First-principles data

## Ni₆GeSi [P4/mmm]
PBE results
unit cell volume: 88.95 Å³
number of formula units Z: 1
volume per atom: 11.12 Å³

## InV2O6 [C2/m]
HSE06 results
conventional cell volume (Z = 2): 206.6 Å³
volume per atom: 11.48 Å³

## BiVO4 [I-42m]
r2SCAN results
cell volume V (Z = 2): 164.0 Å³
volume per atom: 13.67 Å³

## Pt₃CuB (platinum copper boride) [P3m1]
r2SCAN results
unit-cell volume: 65.60 Å³
number of atoms in the cell: 5
volume per atom: 13.12 Å³

## Mn₂FeInN (manganese iron indium nitride) [P4/mmm]
LDA results
remark: doubtful
unit cell volume (Z = 1): 53.91 Å³

## intermetallic PdAuGa₂ [P4/mmm]
WC results
unit-cell volume: 62.18 Å³
number of formula units Z: 1

## NaInI4 [Pmn21]
r2SCAN+rVV10 results
unit cell volume (12 atoms): 501.5 Å³

## ordered W₀.₂₅Mo₀.₇₅Se₂ [P6̄m2]
PBE+D3(BJ) results
cell volume: 237.2 Å³
number of atoms in the cell: 12
volume per atom: 19.76 Å³

## HgZrS₃ (mercury zirconium sulfide) [R3̄c]
PET-MAD-S 1.6 (machine-learned potential) results
unit cell volume (hexagonal axes, Z = 6): 681.2 Å³
volume per atom: 22.71 Å³

## Fe6SiC2F6 [P-31m]
rev-vdW-DF2 results
remark: doubtful
unit cell volume: 164.7 Å³
number of atoms in the cell: 15

## Tl2SnTe [I-42d]
SevenNet-0 (machine-learned potential) results
unit cell volume: 640.0 Å³
number of formula units Z: 4

## Na₂CoF₆ (sodium cobalt fluoride) [P4₂/mnm]
PBE+U results
unit cell volume (Z = 2): 246.6 Å³
volume per atom: 13.70 Å³

## InGa₅As₆ (indium gallium arsenide) [P3m1]
PET-MAD-S 1.6+D3(BJ) (machine-learned potential) results
cell volume V: 280.6 Å³
number of formula units Z: 1
volume per atom: 23.38 Å³

## aluminum arsenide (AlAs) [P4₂/mnm]
PET-OMAD-S (machine-learned potential) results
unit-cell volume: 192.0 Å³
number of atoms in the cell: 8
volume per atom: 24.00 Å³

## Cd₂AlGa₃Se₈ (cadmium aluminum gallium selenide) [C2]
PET-OMat-S+D3(BJ) (machine-learned potential) results
unit cell volume: 713.8 Å³
number of formula units Z: 2

## HgScOSe [C2/m]
PBEsol results
volume of the conventional unit cell (Z = 4): 295.9 Å³

## Rb₂MgBr₄ (rubidium magnesium bromide) [I4/mmm]
r2SCAN+rVV10 results
cell volume: 467.5 Å³
number of formula units Z: 2
volume per atom: 33.39 Å³

## B₂NSb [R3m]
PET-OMat-S (machine-learned potential) results
unit-cell volume (hexagonal axes): 290.7 Å³
number of atoms in the cell: 24

## BaYb₂F₆ (barium ytterbium fluoride) [P6̄2m]
PBE0 results
volume of the unit cell (9 atoms): 135.5 Å³

## intermetallic Ti₆CrMnIr₄ [Amm2]
PBEsol results
cell volume V (Z = 2): 336.4 Å³

## ZrTiSe2 [P21/m]
r2SCAN results
unit cell volume: 153.7 Å³
number of formula units Z: 2

## Na₂GaF₅ (sodium gallium fluoride) [P4/mmm]
r2SCAN results
unit-cell volume: 114.3 Å³
number of formula units Z: 1
volume per atom: 14.29 Å³

## intermetallic NbCo₂Ti [Fm3̄m]
HSE06 results
unit-cell volume: 228.4 Å³
number of formula units Z: 4
volume per atom: 14.27 Å³

## LuPrSn6 [P4/mmm]
r2SCAN results
unit-cell volume: 207.6 Å³
number of formula units Z: 1

## Mg2BeCd3Se6 [P3m1]
HSE06 results
volume of the unit cell (Z = 1): 313.3 Å³

## FeCr₂Se₄ (iron chromium selenide) [C2/m]
PBEsol results
unit cell volume (Z = 2): 235.8 Å³

## potassium tetrafluorocobaltate(II) (K₂CoF₄) [Fmmm]
MACE-MPA-0 (machine-learned potential) results
conventional cell volume: 461.0 Å³
number of formula units Z: 4

## tellurium (Te) [Pm3̄m]
WC results
cell volume V: 31.18 Å³
number of atoms in the cell: 1

## Hf2Zr2SeS4Te3 [Pm]
HSE06+D3(BJ) results
volume of the unit cell (12 atoms): 293.2 Å³

## NiAs-type rhodium monotelluride
PBEsol results
volume of the unit cell (Z = 2): 77.96 Å³

## ZnSnF6 [R-3]
PET-MAD-S 1.6 (machine-learned potential) results
conventional cell volume (hexagonal axes): 316.0 Å³
number of formula units Z: 3

## intermetallic CoPdNi₂ [C2/m]
PBEsol results
cell volume V: 92.74 Å³
number of atoms in the cell: 8
volume per atom: 11.59 Å³